Calculated properties

r2SCAN gives ZrZn2 in P6_3/mmc a product of resistivity and electron mean free path along the c direction of 29.26 10⁻¹⁶ Ω m².
PBEsol predicts that Ru2Pt in R32 has a product of resistivity and electron mean free path along the c direction of 5.407 10⁻¹⁶ Ω m².
r2SCAN predicts that BaAu3B2 in P6/mmm has a product of resistivity and electron mean free path along the c direction of 10.39 10⁻¹⁶ Ω m².
r2SCAN gives HfPdAgSi2 in I-4m2 a product of resistivity and electron mean free path along the c direction of 14.66 10⁻¹⁶ Ω m².
r2SCAN predicts that TiCu2Al3 in P4/mmm has a product of resistivity and electron mean free path along the c direction of 11.45 10⁻¹⁶ Ω m².
r2SCAN gives Ba3Sr in P-6m2 a product of resistivity and electron mean free path along the c direction of 33.01 10⁻¹⁶ Ω m².
r2SCAN gives CuY2S3 in P-3m1 (remark: doubtful) a product of resistivity and electron mean free path along the c direction of 283.4 10⁻¹⁶ Ω m².
PBEsol gives LaTi2Zn in P4/mmm (cell parameters taken from LaSc2Zn) a product of resistivity and electron mean free path along the c direction of 20.33 10⁻¹⁶ Ω m².